Computed values

DFT (r2SCAN) gives a (001)-oriented orthorhombic Ru1 Sc6 Zn5 surface (space group No. 65) (3 Zn termination above 3 Sc) a work function of 4.18 eV.
DFT (r2SCAN) gives a (110)-oriented cubic Fe1 Ni7 surface (space group No. 225) (4 Ni termination above FeNi3) a work function of 4.30 eV.
MS-PBEl gives a (101)-oriented tetragonal Ba3 Mg2 surface (space group No. 123) (8.4 Å thin film) a work function of 2.49 eV.
DFT (r2SCAN) predicts that a (0001)-oriented rhombohedral Ni3C surface (3 Ni termination above C) has a work function of 5.12 eV.
DFT (r2SCAN) gives a (001)-oriented tetragonal Be1 Co1 La1 surface (space group No. 129) (nonmagnetic calculation) a work function of 2.42 eV.
DFT (r2SCAN) gives the (101) surface of Nb5MoSn2 (space group P-4m2) (ending in 2 Nb over 2 Nb and NbMo) a work function of 3.68 eV.
DFT (r2SCAN) predicts that the (01-12) surface of Hf3NbC4 (space group R-3m) (ending in half a plane of C over half a plane of Hf, half a plane of C and HfNb) has a work function of 4.66 eV.
DFT (r2SCAN) gives the (111) surface of Mo3Ir (space group Pm-3n) (ending in Ir over 3 Mo) a work function of 4.33 eV.
DFT (r2SCAN) gives the (101) surface of alpha-Sr2VO4 (space group I4/mmm) (ending in half a plane of O over Sr) a work function of 2.14 eV.
r2SCAN+rVV10 predicts that a (10-10)-oriented hexagonal Bi2 Tl1 surface (space group No. 191) (Tl termination above Bi) has a work function of 3.52 eV.
DFT (r2SCAN) predicts that a (110)-oriented tetragonal O1 Pt1 surface (space group No. 131) (a half-occupied layer of O termination above Pt) has a work function of 6.19 eV.
DFT (r2SCAN) gives a (110)-oriented monoclinic Bi1 In3 Sn1 surface (space group No. 12) (8.3 Å thin film) a work function of 3.98 eV.